| Formula | Space group | Theory | Result |
|---|---|---|---|
| FeCo₂In₄ | I4/mmm, No. 139 | SevenNet-l3i5 (machine-learned potential) | unit cell volume 247.4 Å³; number of formula units Z 2 |
| K2MgF4 | I4/mmm | r2SCAN+rVV10 | volume of the unit cell 202.4 Å³; number of formula units Z 2; volume per atom 14.46 Å³ |
| protactinium mononitride (PaN) | P6₃mc, No. 186 | revTPSS | unit cell volume 72.57 Å³; number of atoms in the cell 4 |
| MoNi | P4/mmm, No. 123 | PBEsol | cell volume 25.50 Å³; number of formula units Z 1 |
| Ga₃AlN₂As₂ | Cm, No. 8 | PET-MAD-S 1.6 (machine-learned potential) | unit cell volume (16 atoms) 262.2 Å³; volume per atom 16.39 Å³ |
| Be4WO7 | F-43m | r2SCAN | cell volume V (48 atoms) 437.3 Å³; volume per atom 9.110 Å³ |
| KNaCu₂Se₂ | P3̄m1, No. 164 | PBEsol | unit cell volume 129.7 Å³; number of formula units Z 1 |
| Mn₄(PO₄)₃ | Cc, No. 9 | r2SCAN+U | unit-cell volume 899.8 Å³; number of atoms in the cell 76 |